DFT results

In4MnMgSe8 in R3m, #160, at a temperature of 300 K by r2SCAN+rVV10 -> cubic anharmonicity of the forces at classical thermal amplitudes as a percentage of the harmonic term 21, percentage of the inverse lifetime of heat-carrying phonons due to four-phonon collisions 9, wave-like tunneling share of κ_L in percent 8
Sr4SiGeO8 in F222, #22 by vdW-DF-cx (remark: doubtful: it includes the strain energy of another functional's geometry) -> ΔH_f -2.9 eV/atom